CoC4H2O4·3H2O (Cc) by r2SCAN+rVV10 -> bulk elastic modulus 27 GPa
trigonal TlGeGaF$_6$ (P3, No. 143) by GGA-PBEsol -> bulk elastic modulus 21 GPa
hexagonal La$_3$IrGa$_3$Ge$_2$ (P$\bar{6}$2m, No. 189) by r²SCAN -> bulk elastic modulus 79 GPa
monoclinic TiV$_3$O$_9$ (Cc, No. 9) by r2SCAN+U -> bulk elastic modulus 41 GPa
hexagonal ScMgAu (P$\bar{6}$2m, No. 189) by r²SCAN -> bulk elastic modulus 86 GPa
orthorhombic HgCdSeTe (Pmn2$_1$, No. 31) by Stillinger-Weber (force field) -> bulk elastic modulus 47 GPa
trigonal Ba$_3$ScTi$_2$O$_9$ (P$\bar{3}$m1, No. 164) by r²SCAN -> bulk elastic modulus 151 GPa
tetragonal ScTiO (P4/nmm, No. 129) by GGA-PBEsol -> bulk elastic modulus 158 GPa
tetragonal BaZn$_2$Sn$_2$ (I4/mmm, No. 139) by r²SCAN -> bulk elastic modulus 50 GPa
monoclinic Ni$_2$Ga (C2/m, No. 12) by r²SCAN -> bulk elastic modulus 193 GPa
tetragonal SiSe$_2$ (silicon diselenide) (P4$_2$/nmc, No. 137) by r2SCAN+rVV10 -> bulk elastic modulus 33 GPa
Nb15Al3Sn2 (R32) by r²SCAN -> bulk elastic modulus 165 GPa